DFT results

KCr2Cl6 in No. 162 / r2SCAN+U+rVV10 / average QTAIM charge of K 0.87 e / average QTAIM charge of Cr 1.55 e / average QTAIM charge of Cl -0.66 e
CaNi2(PO4)2 in No. 15 / r2SCAN+U / ΔHf -2.40 eV per atom
Ca5Ta4O15 in No. 165 / r²SCAN / cell volume per atom 12.4 Å³ per atom
SrCa2NP in No. 123 / r²SCAN / cell volume per atom 22.5 Å³ per atom
Tl2CdSnTe4 in I-42m, electrons / r2SCAN+SOC (remark: The undoped crystal's own electrons and holes change the coefficient by 10 μV/K or more up to 10¹⁸ per cm³ at 600 K and up to 10¹⁹ at 900 K, and the second set's often at heavier doping and lower temperature too. Those values hang on the gap, and on giving electrons and holes the same relaxation time. r2SCAN usually makes a gap too narrow. HSE06 gives these bands a gap of 0.68 eV) / thermoelectric power (TEP) at 300 K with doping of 1e+18 per cubic centimetre -423 μV/K / thermoelectric power (TEP) at 300 K with doping of 1e+19 per cubic centimetre -235 μV/K / thermoelectric power (TEP) at 300 K with doping of 1e+20 per cubic centimetre -102 μV/K / thermoelectric power (TEP) at 300 K with doping of 1e+21 per cubic centimetre -34 μV/K
BeZn2SeTe2 in Imm2 / HSE / cell volume per atom 24.6 Å³ per atom
BaNiPtIn2 in No. 129 / r²SCAN / Ba 5d partial density of states at the Fermi level per eV per Ba atom 0.45 / Ni 3d partial density of states at the Fermi level per eV per Ni atom 0.68 / Pt 5d partial density of states at the Fermi level per eV per Pt atom 0.27 / In 5s partial density of states at the Fermi level per eV per In atom 0.086 / In 5p partial density of states at the Fermi level per eV per In atom 0.54
BaMn2AsP in No. 107 / r²SCAN / root-mean-square displacement of Ba along one axis at 0 K 0.043 Å / root-mean-square displacement of Mn along one axis at 0 K 0.046 Å / root-mean-square displacement of As along one axis at 0 K 0.042 Å / root-mean-square displacement of P along one axis at 0 K 0.051 Å
Th2Mn12P7 in P-6 / r²SCAN / mean Bader basin volume V_Bader of Th 20.2 Å^3 / mean Bader basin volume V_Bader of Mn 11.5 Å^3 / mean Bader basin volume V_Bader of P 18.1 Å^3
(GaxB1−x)2Se3 (x = 0.75) in No. 9, random alloy / r²SCAN / ΔHf -0.53 eV per atom
HfTiCoIn in P4mm / r²SCAN / total DOS at the Fermi energy calculated with SOC 0.48 per eV per atom
amorphous Fe-Co-P (20 at.% Co and 20 at.% P, balance Fe) / r²SCAN (remark: a learned potential made the glass; some cells are partly ordered) / phonon heat capacity Cv(100 K) in the harmonic approximation 0.245 kJ/(kg K) / phonon heat capacity Cv(150 K) in the harmonic approximation 0.340 kJ/(kg K) / phonon heat capacity Cv(200 K) in the harmonic approximation 0.391 kJ/(kg K) / phonon heat capacity Cv(250 K) in the harmonic approximation 0.420 kJ/(kg K) / phonon heat capacity Cv(300 K) in the harmonic approximation 0.438 kJ/(kg K) / phonon heat capacity Cv(400 K) in the harmonic approximation 0.457 kJ/(kg K)
Nb3WMo3 in Fmm2 / MACE-MPA-0 (machine-learned potential) / lowest Γ-point phonon frequency excluding acoustic modes (imaginary reported as negative) 44.28 1/cm
AuCrI4 in C2/c / r2SCAN+U+rVV10 / Au magnetic moment -0.04 Bohr magnetons / Cr magnetic moment 3.24 Bohr magnetons
orthorhombic tin(II) sulfide in No. 62 / GGA-PBEsol (remark: doubtful: it relaxed to a cell whose proportions differ from the given one's by over 8%; without LO-TO splitting) / maximum zone-center phonon frequency (no LO-TO splitting) 276 1/cm
Pb2CdBr6 in No. 162, uniaxially strained by -1.5% along [11-20], zero transverse strain / rev-vdW-DF2 / E_strain 1.052 meV atom⁻¹ / uniaxial tensile stress (negative in compression) -0.540 GPa
dolomite calcium magnesium carbonate in No. 148, F replacing O / HSE / donor level (+1/0) above Ev 4.09 eV / donor level (+1/0) below Ec 3.12 eV / acceptor level (0/-1) above Ev 4.40 eV / acceptor level (0/-1) below Ec 2.81 eV
C8H3ClO3 in No. 2 / r2SCAN+rVV10 / ΔHf -0.35 eV per atom
Al2CrS4 in No. 82 / r²SCAN / minimum Al–S interatomic distance 2.26 Å / minimum Cr–S interatomic distance 2.42 Å
PbCrOsO6 in No. 149 / r²SCAN / Os 5d orbital occupancy per atom 5.0 / occupied Os 5d band center relative to the valence band maximum -5.63 eV / O 2p orbital occupancy per atom 4.8 / occupied O 2p band center relative to the valence band maximum -4.06 eV
alpha-niobium dioxide, start: r²SCAN / GW (G0W0 from r2SCAN) / calculated band gap 1.25 eV; vs measured: band gap 0.88 eV
Sr5RhAu2 in No. 15 / r²SCAN / mean Bader basin volume V_Bader of Sr 24.8 Å^3 / mean Bader basin volume V_Bader of Rh 45.8 Å^3 / mean Bader basin volume V_Bader of Au 51.2 Å^3
HfTiIr in No. 74 / r²SCAN / elastic stiffness C11 251 GPa / elastic stiffness C12 90.8 GPa / elastic stiffness C13 178 GPa / elastic stiffness C22 412 GPa / elastic stiffness C23 124 GPa / elastic stiffness C33 319 GPa
Sr2Pt4CuAs3 in No. 115 / r²SCAN / DOS(EF) 0.42 per eV per atom